DFT results

Calculations on Sn₆AuSr₂ [Amm2] with r2SCAN meta-GGA yield an energy above hull (E_hull) of 53 meV atom⁻¹, a crystal binding energy relative to isolated atoms of 3.37 eV per atom, an electronic density of states at the Fermi level N(E_F) of 0.36 per eV per atom, a Sommerfeld constant without mass enhancement of 7.56 mJ/(mol K²), a mass density of 6.82 g/cm³ and an E_form (SOC) of -0.425 eV per atom.

Calculations on SnZn₅Au₆ [P2/m] with r2SCAN meta-GGA yield an energy above hull (E_hull) of 81 meV atom⁻¹, a crystal binding energy relative to isolated atoms of 2.73 eV per atom, an electronic density of states at the Fermi level N(E_F) of 0.25 per eV per atom, a Sommerfeld constant without mass enhancement of 7.2 mJ/(mol K²), a mass density of 13.52 g/cm³ and an E_form (SOC) of -0.139 eV per atom.

Calculations on In₂CaS₄ [Cccm] with r2SCAN meta-GGA yield an entropy of lattice vibrations at 50 K of 30.1 J/(mol K), an entropy of lattice vibrations at 100 K of 83.3 J/(mol K), an entropy of lattice vibrations at 200 K of 170.8 J/(mol K), an entropy of lattice vibrations at 298 K of 232.4 J/(mol K), an entropy of lattice vibrations at 600 K of 349.3 J/(mol K) and an entropy of lattice vibrations at 1000 K of 437.5 J/(mol K).

Calculations on C₆H₁₂MnN₈O₂ [C2/c] with r2SCAN+rVV10 yield an entropy of lattice vibrations at 50 K of 46 J/(mol K), an entropy of lattice vibrations at 100 K of 128 J/(mol K), an entropy of lattice vibrations at 200 K of 264 J/(mol K), an entropy of lattice vibrations at 298 K of 377 J/(mol K), an entropy of lattice vibrations at 600 K of 650 J/(mol K) and an entropy of lattice vibrations at 1000 K of 916 J/(mol K).

With r2SCAN meta-GGA, we obtain for Ag₃O [P2₁/m] an energy above hull (E_hull) of 49 meV atom⁻¹, a crystal binding energy relative to isolated atoms of 2.94 eV per atom, an electronic density of states at the Fermi level N(E_F) of 0.13 per eV per atom, a Sommerfeld constant without mass enhancement of 1.24 mJ/(mol K²) and a mass density of 9.36 g/cm³.

Calculations on YSi2 [P6/mmm] with r2SCAN meta-GGA yield a specific heat capacity at room temperature of 0.506 J g⁻¹ K⁻¹ and an electronic part of the specific heat of 1.2 J/(mol K).

With r2SCAN meta-GGA, we obtain for AgAu7Ga2 [I4/mmm] an energy above hull (E_hull) of 27 meV atom⁻¹, a crystal binding energy relative to isolated atoms of 3.34 eV per atom, an electronic density of states at the Fermi level N(E_F) of 0.31 per eV per atom, a Sommerfeld constant without mass enhancement of 7.3 mJ/(mol K²), a mass density of 14.81 g/cm³ and an E_form (SOC) of -0.090 eV per atom.

Calculations on SnV₂Nb [Ama2] with r2SCAN meta-GGA yield an energy above hull (E_hull) of 44 meV atom⁻¹, a crystal binding energy relative to isolated atoms of 4.89 eV per atom, an electronic density of states at the Fermi level N(E_F) of 0.75 per eV per atom, a Sommerfeld constant without mass enhancement of 7.12 mJ/(mol K²), a mass density of 7.79 g/cm³ and an E_form (SOC) of -0.129 eV per atom.

Calculations on CoFeSc₄ [P4/mmm] with r2SCAN meta-GGA yield an energy above hull (E_hull) of 45 meV atom⁻¹, a crystal binding energy relative to isolated atoms of 4.35 eV per atom, an electronic density of states at the Fermi level N(E_F) of 0.67 per eV per atom, a Sommerfeld constant without mass enhancement of 9.48 mJ/(mol K²) and a mass density of 4.20 g/cm³.

With r2SCAN+U, we obtain for Mn₄La₂Ba₂O₁₁ [Cmmm] a C_V at 50 K of 66 J/(mol K), a C_V at 100 K of 179 J/(mol K), a C_V at 200 K of 325 J/(mol K), a C_V at 298 K of 390 J/(mol K), a C_V at 600 K of 450 J/(mol K) and a C_V at 1000 K of 466 J/(mol K).

Calculations on a-Ta-Nb-O (cation ratio Ta:Nb = 92:8) with r2SCAN+rVV10 (remark: a learned potential made the glass) yield a phonon entropy at room temperature of 2.44 k_B per atom and a zero-point energy per atom of 71.8 meV atom⁻¹.

With r2SCAN+rVV10, we obtain for amorphous Ta59Nb41 oxide (remark: a learned potential made the glass) a phonon entropy at room temperature of 2.44 k_B per atom and a zero-point energy per atom of 71.4 meV atom⁻¹.

Calculations on CoTi₁₀Sb₅ [I422] with r2SCAN meta-GGA yield an energy above hull (E_hull) of 5 meV atom⁻¹, a crystal binding energy relative to isolated atoms of 4.57 eV per atom, an electronic density of states at the Fermi level N(E_F) of 0.76 per eV per atom, a Sommerfeld constant without mass enhancement of 28.6 mJ/(mol K²), a mass density of 6.67 g/cm³ and an E_form (SOC) of -0.546 eV per atom.

Calculations on Au₂Rh₂Ba₃ [C2/m] with r2SCAN meta-GGA yield a crystal binding energy relative to isolated atoms of 3.93 eV per atom, an electronic density of states at the Fermi level N(E_F) of 0.39 per eV per atom, a Sommerfeld constant without mass enhancement of 6.44 mJ/(mol K²), a mass density of 8.00 g/cm³ and an E_form (SOC) of -0.513 eV per atom.

With r2SCAN meta-GGA, we obtain for Ag₂Mg₃Sr₄ [C2/m] an energy above hull (E_hull) of 53 meV atom⁻¹, a crystal binding energy relative to isolated atoms of 2.14 eV per atom, an electronic density of states at the Fermi level N(E_F) of 0.71 per eV per atom, a Sommerfeld constant without mass enhancement of 15.12 mJ/(mol K²) and a mass density of 3.51 g/cm³.

With PET-MAD, harmonic, on a structure that the potential relaxed and DFT didn't, we obtain for Sr3SnOSe4 [Pca21] an upper-to-lower edge frequency ratio of the lowest phonon band gap (machine-learning potential, 1 if no gap) of 1.3, a vibrational zero-point energy calculated with a machine learning force field of 28.1 meV atom⁻¹ and a vibrational entropy at 298 K from a machine-learning potential of 345.6 J/(mol K).

With r2SCAN meta-GGA, we obtain for Zn₅IrTi₂ [Pbam] an energy above hull (E_hull) of 66 meV atom⁻¹, a crystal binding energy relative to isolated atoms of 3.30 eV per atom, an electronic density of states at the Fermi level N(E_F) of 0.50 per eV per atom, a Sommerfeld constant without mass enhancement of 9.36 mJ/(mol K²), a mass density of 8.81 g/cm³ and an E_form (SOC) of -0.316 eV per atom.

Calculations on Ni₅Ce₂B₄ [C2/m] with r2SCAN meta-GGA yield an energy above hull (E_hull) of 14 meV atom⁻¹, a crystal binding energy relative to isolated atoms of 5.58 eV per atom, an electronic density of states at the Fermi level N(E_F) of 0.69 per eV per atom, a Sommerfeld constant without mass enhancement of 17.8 mJ/(mol K²) and a mass density of 7.64 g/cm³.

With r2SCAN meta-GGA, we obtain for PtRh₄Ta₅ [P4/mmm] an energy above hull (E_hull) of 27 meV atom⁻¹, a crystal binding energy relative to isolated atoms of 7.26 eV per atom, an electronic density of states at the Fermi level N(E_F) of 0.70 per eV per atom, a Sommerfeld constant without mass enhancement of 16.4 mJ/(mol K²), a mass density of 15.97 g/cm³ and an E_form (SOC) of -0.539 eV per atom.

With r2SCAN meta-GGA, we obtain for Al₂CoY₆ [Imm2] an energy above hull (E_hull) of 40 meV atom⁻¹, a crystal binding energy relative to isolated atoms of 4.30 eV per atom, an electronic density of states at the Fermi level N(E_F) of 0.49 per eV per atom, a Sommerfeld constant without mass enhancement of 10.44 mJ/(mol K²) and a mass density of 4.51 g/cm³.

With r2SCAN+rVV10, we obtain for Na2CeThTe4 [P2/m] an energy above hull (E_hull) of 26 meV atom⁻¹, a crystal binding energy relative to isolated atoms of 4.30 eV per atom, an electronic density of states at the Fermi level N(E_F) of 0.69 per eV per atom, a Sommerfeld constant without mass enhancement of 12.96 mJ/(mol K²), a mass density of 5.90 g/cm³ and an E_form (SOC) of -1.417 eV per atom.

Calculations on Ga₁₂IrY₄ [Im3̄m] with r2SCAN meta-GGA yield an energy above hull (E_hull) of 18 meV atom⁻¹, a crystal binding energy relative to isolated atoms of 4.05 eV per atom, an electronic density of states at the Fermi level N(E_F) of 0.27 per eV per atom, a Sommerfeld constant without mass enhancement of 10.9 mJ/(mol K²), a mass density of 7.33 g/cm³ and an E_form (SOC) of -0.651 eV per atom.

Calculations on FeB₂ [P6₃/mmc] with PBEsol+DMFT yield a Sommerfeld constant of 3.015 mJ/(mol K²).

Calculations on MgScGe [Pnma] with r2SCAN meta-GGA yield an energy above hull (E_hull) of 33 meV atom⁻¹, a crystal binding energy relative to isolated atoms of 3.81 eV per atom, an electronic density of states at the Fermi level N(E_F) of 0.53 per eV per atom, a Sommerfeld constant without mass enhancement of 3.72 mJ/(mol K²) and a mass density of 4.02 g/cm³.